Computed values

1. Ca1 Ge1 O8 P2(100) (C2/c, #15), top layer half a layer of Ca, then O, from the bulk band edges: HSE06 hybrid DFT surface ionisation energy 5.95 eV
2. luzonite Ga₀.₇₅Al₀.₂₅As (P4̄3m, #215), Al-site Si: r²SCAN with HSE06 band edges (0/+) donor level above the valence band 1.65 eV, donor ionization energy (0/+) 0.01 eV